DFT results

Q: What does r2SCAN+U+rVV10 give for Tl6Fe3Cl14 (P1)?
A: The net spin magnetisation including spin-orbit coupling is 4.00 μB per formula unit.

Q: What does r²SCAN give for La5Al2Bi (I4/mcm)?
A: The net spin magnetisation including spin-orbit coupling is 0.96 μB per formula unit.

Q: What does r²SCAN give for Sc10Al3Sb3 (P-62m)?
A: The net spin magnetisation including spin-orbit coupling is 1.26 μB per formula unit.

Q: What does r²SCAN give for Hf4PtGa (P4/mcc)?
A: The net spin magnetisation including spin-orbit coupling is 0.00 μB per formula unit.

Q: What does r2SCAN+U give for TlNiO3 (P21/c)?
A: The net spin magnetisation including spin-orbit coupling is 1.00 μB per formula unit.

Task: estimate the r2SCAN+rVV10 result for Sr6PdSb2 (P-62m).
Answer: net spin magnetisation including spin-orbit coupling 0.49 μB per formula unit

Task: estimate the r²SCAN result for CsSrNp2O7 (P4/mmm).
Answer: net spin magnetisation including spin-orbit coupling 0.83 μB per formula unit

Q: What does r²SCAN give for Ca2Ni3RhSn4 (P-4m2)?
A: The net spin magnetisation including spin-orbit coupling is 0.39 μB per formula unit.

Task: estimate the r²SCAN result for Rb2CdPu3O12 (P1).
Answer: net spin magnetisation including spin-orbit coupling 1.87 μB per formula unit

Q: What does r²SCAN give for La5Ir3Al2 (I213)?
A: The net spin magnetisation including spin-orbit coupling is 0.76 μB per formula unit.

Task: estimate the r²SCAN result for Hf3Pd2Zn (P4mm).
Answer: net spin magnetisation including spin-orbit coupling 0.51 μB per formula unit

Q: What does r2SCAN+rVV10 give for Y6PtSb2 (P-62m)?
A: The net spin magnetisation including spin-orbit coupling is 4.42 μB per formula unit.

Q: What does r²SCAN give for Rb2PaIr3O12 (R-3m)?
A: The net spin magnetisation including spin-orbit coupling is 0.31 μB per formula unit.

Task: estimate the r2SCAN+rVV10 result for Ag3IrBr2Cl6 (C2/m).
Answer: net spin magnetisation including spin-orbit coupling 0.00 μB per formula unit

Q: What does r²SCAN give for Hf6GaSn (Pm-3)?
A: The net spin magnetisation including spin-orbit coupling is 0.33 μB per formula unit.

Q: What does r²SCAN give for La4RuAu (C2/c)?
A: The net spin magnetisation including spin-orbit coupling is 0.23 μB per formula unit.